With r²SCAN, we obtain for InSn2S3 in Immm an Im ε_inter at ħω = 3 eV of 18 and an Im ε_inter at ħω = 5 eV of 7.3.

With r²SCAN+rVV10, we obtain for AuBi3 in P21/m an Im ε_inter at ħω = 0.5 eV of 101, an Im ε_inter at ħω = 0.75 eV of 86, an Im ε_inter at ħω = 1 eV of 68, an Im ε_inter at ħω = 1.25 eV of 52, an Im ε_inter at ħω = 1.5 eV of 46 and an Im ε_inter at ħω = 2 eV of 30.

Calculations on Ta2WZn in P4/mmm with r²SCAN yield an Im ε_inter at ħω = 3 eV of 21 and an Im ε_inter at ħω = 5 eV of 13.

With r²SCAN+rVV10, we obtain for EuTlS2 in R-3m, no. 166 an Im ε_inter at ħω = 3 eV of 0.66 and an Im ε_inter at ħω = 5 eV of 13.

With r²SCAN, we obtain for Al8Zr3Sc in P3m1, no. 156 an Im ε_inter at ħω = 0.5 eV of 56, an Im ε_inter at ħω = 0.75 eV of 47, an Im ε_inter at ħω = 1 eV of 43, an Im ε_inter at ħω = 1.25 eV of 40, an Im ε_inter at ħω = 1.5 eV of 29 and an Im ε_inter at ħω = 2 eV of 26.

With r²SCAN, we obtain for CuAsTe in C2/m an Im ε_inter at ħω = 3 eV of 9.0 and an Im ε_inter at ħω = 5 eV of 9.9.

With r²SCAN, we obtain for Mg6AuGa in I4/mmm an Im ε_inter at ħω = 0.5 eV of 125, an Im ε_inter at ħω = 0.75 eV of 76, an Im ε_inter at ħω = 1 eV of 66, an Im ε_inter at ħω = 1.25 eV of 45, an Im ε_inter at ħω = 1.5 eV of 32 and an Im ε_inter at ħω = 2 eV of 14.

Calculations on V4SiC2 in Cmcm, no. 63 with r²SCAN yield an Im ε_inter at ħω = 0.5 eV of 95, an Im ε_inter at ħω = 0.75 eV of 50, an Im ε_inter at ħω = 1 eV of 33, an Im ε_inter at ħω = 1.25 eV of 36, an Im ε_inter at ħω = 1.5 eV of 36 and an Im ε_inter at ħω = 2 eV of 22.

With r²SCAN, we obtain for GaNi12Sb3 in P4/mmm, no. 123 an Im ε_inter at ħω = 0.5 eV of 29, an Im ε_inter at ħω = 0.75 eV of 50, an Im ε_inter at ħω = 1 eV of 52, an Im ε_inter at ħω = 1.25 eV of 52, an Im ε_inter at ħω = 1.5 eV of 47 and an Im ε_inter at ħω = 2 eV of 20.

Calculations on Sn4Cu3NiSr2 in P-4m2, no. 115 with r²SCAN yield an Im ε_inter at ħω = 3 eV of 9.4 and an Im ε_inter at ħω = 5 eV of 6.9.

With r²SCAN, we obtain for Al2W3GeSi3 in C2, no. 5 an Im ε_inter at ħω = 0.5 eV of 31, an Im ε_inter at ħω = 0.75 eV of 14, an Im ε_inter at ħω = 1 eV of 7.9, an Im ε_inter at ħω = 1.25 eV of 5.0, an Im ε_inter at ħω = 1.5 eV of 6.0 and an Im ε_inter at ħω = 2 eV of 15.

Calculations on GaPd2La5 in I4/mcm, no. 140 with r²SCAN yield an Im ε_inter at ħω = 0.5 eV of 110, an Im ε_inter at ħω = 0.75 eV of 78, an Im ε_inter at ħω = 1 eV of 47, an Im ε_inter at ħω = 1.25 eV of 36, an Im ε_inter at ħω = 1.5 eV of 28 and an Im ε_inter at ħω = 2 eV of 18.

With r²SCAN, we obtain for Ru2Al3 in I4/mmm an Im ε_inter at ħω = 3 eV of 12 and an Im ε_inter at ħω = 5 eV of 8.2.

Calculations on Cu5Pd5La2 in Pmmm, no. 47 with r²SCAN yield an Im ε_inter at ħω = 0.5 eV of 31, an Im ε_inter at ħω = 0.75 eV of 36, an Im ε_inter at ħω = 1 eV of 27, an Im ε_inter at ħω = 1.25 eV of 26, an Im ε_inter at ħω = 1.5 eV of 28 and an Im ε_inter at ħω = 2 eV of 23.

With r²SCAN, we obtain for SnInPd in F-43m, no. 216 an Im ε_inter at ħω = 0.5 eV of 26, an Im ε_inter at ħω = 0.75 eV of 19, an Im ε_inter at ħω = 1 eV of 17, an Im ε_inter at ħω = 1.25 eV of 16, an Im ε_inter at ħω = 1.5 eV of 15 and an Im ε_inter at ħω = 2 eV of 26.

Calculations on YScMg14 in P4/mmm with r²SCAN yield an Im ε_inter at ħω = 0.5 eV of 79, an Im ε_inter at ħω = 0.75 eV of 82, an Im ε_inter at ħω = 1 eV of 72, an Im ε_inter at ħω = 1.25 eV of 40, an Im ε_inter at ħω = 1.5 eV of 33 and an Im ε_inter at ħω = 2 eV of 17.

Calculations on Bi2PtHf6 in P-62m, no. 189 with r²SCAN yield an Im ε_inter at ħω = 0.5 eV of 31, an Im ε_inter at ħω = 0.75 eV of 32, an Im ε_inter at ħω = 1 eV of 27, an Im ε_inter at ħω = 1.25 eV of 30, an Im ε_inter at ħω = 1.5 eV of 29 and an Im ε_inter at ħω = 2 eV of 22.

With r²SCAN, we obtain for Rh2RuLa4 in C2/m, no. 12 an Im ε_inter at ħω = 0.5 eV of 43, an Im ε_inter at ħω = 0.75 eV of 28, an Im ε_inter at ħω = 1 eV of 30, an Im ε_inter at ħω = 1.25 eV of 30, an Im ε_inter at ħω = 1.5 eV of 27 and an Im ε_inter at ħω = 2 eV of 22.

Calculations on Cu2RhSr2 in Immm, no. 71 with r²SCAN yield an Im ε_inter at ħω = 0.5 eV of 23, an Im ε_inter at ħω = 0.75 eV of 26, an Im ε_inter at ħω = 1 eV of 20, an Im ε_inter at ħω = 1.25 eV of 20, an Im ε_inter at ħω = 1.5 eV of 19 and an Im ε_inter at ħω = 2 eV of 13.

With r²SCAN, we obtain for Sn2Pd6S in P-62m, no. 189 an Im ε_inter at ħω = 3 eV of 10 and an Im ε_inter at ħω = 5 eV of 5.5.

Calculations on Zn5Au7 in C2/m, no. 12 with r²SCAN yield an Im ε_inter at ħω = 3 eV of 7.5 and an Im ε_inter at ħω = 5 eV of 4.4.

Calculations on Zn6Pd5Rh in Cmmm, no. 65 with r²SCAN yield an Im ε_inter at ħω = 3 eV of 9.8 and an Im ε_inter at ħω = 5 eV of 7.4.

With r²SCAN, we obtain for Ti4Ni4Si7 in I4/mmm an Im ε_inter at ħω = 0.5 eV of 62, an Im ε_inter at ħω = 0.75 eV of 45, an Im ε_inter at ħω = 1 eV of 32, an Im ε_inter at ħω = 1.25 eV of 27, an Im ε_inter at ħω = 1.5 eV of 24 and an Im ε_inter at ħω = 2 eV of 20.

Calculations on ZnAgSr in Pnma, no. 62 with r²SCAN yield an Im ε_inter at ħω = 3 eV of 4.8 and an Im ε_inter at ħω = 5 eV of 3.1.